Q: What does rev-vdW-DF2 give for CoCu₂ intermetallic (Fm3̄m, No. 225) (remark: another spin order may be lower)?
A: The magnetic moment is 1.68 μB per formula unit.

Task: estimate the r2SCAN+U result for cobalt manganese iron oxide (CoMnFe₄O₈) (F4̄3m, No. 216).
Answer: total spin moment 12.00 μB per formula unit

Task: estimate the r2SCAN+rVV10 result for Ti₂AlN MAX phase.
Answer: M_tot 0.00 μB per formula unit

Task: estimate the r2SCAN+rVV10 result for Ag1 Ge1 Na3 Te4 (P4̄3n, No. 218).
Answer: net moment per formula unit 0.00 μB

Q: What does rSCAN give for PtNi₂ intermetallic (Immm, No. 71)?
A: The magnetic moment is 2.01 μB per formula unit.

Q: What does r2SCAN give for FeZn₇ intermetallic (Fm3̄m, No. 225)?
A: The magnetic moment is 2.47 μB/formula unit.

Task: estimate the r2SCAN result for Mn2 O6 Sb1 (P4₂/mnm, No. 136).
Answer: magnetic moment 7.00 μB per formula unit

Task: estimate the HSE06 result for Mn₄Fe₃Ni intermetallic (P4̄m2, No. 115) (remark: another spin order may be lower).
Answer: magnetic moment 25.97 μB/formula unit

Task: estimate the AM05 result for ZrMnNi₆ intermetallic (P4/mmm, No. 123).
Answer: net moment per formula unit 4.34 μB

Q: What does HSE03 give for hafnium vanadium oxide (HfVO₄) (Pmc2₁, No. 26) (remark: another spin order may be lower)?
A: The total magnetic moment is 1.00 μB per formula unit.

Q: What does r2SCAN give for Ti2FeN (R-3m)?
A: The total magnetic moment per formula unit is 0.00 μB.

Task: estimate the r2SCAN result for RbBaAlF6 (P3m1).
Answer: magnetic moment 0.00 μB/formula unit